With r2SCAN, we obtain for ScMgIrCu (space group F-43m) a mean Bader atomic volume of scandium of 10.1 Å^3, a mean Bader atomic volume of magnesium of 5.4 Å^3, a mean Bader atomic volume of iridium of 29.8 Å^3 and a mean Bader atomic volume of copper of 18.1 Å^3.
Calculations on ThInH (space group Cmcm) with r2SCAN yield a mean Bader atomic volume of thorium of 24.4 Å^3, a mean Bader atomic volume of indium of 27.9 Å^3 and a mean Bader atomic volume of hydrogen of 7.5 Å^3.
Calculations on YRuIn₄ (space group Pmma) with r2SCAN yield a mean Bader atomic volume of yttrium of 18.2 Å^3, a mean Bader atomic volume of ruthenium of 21.4 Å^3 and a mean Bader atomic volume of indium of 23.9 Å^3.
With r2SCAN, we obtain for Hf₂TiNbC₄ (space group P2/m) a mean Bader atomic volume of hafnium of 10.8 Å^3, a mean Bader atomic volume of titanium of 8.2 Å^3, a mean Bader atomic volume of niobium of 10.8 Å^3 and a mean Bader atomic volume of carbon of 13.0 Å^3.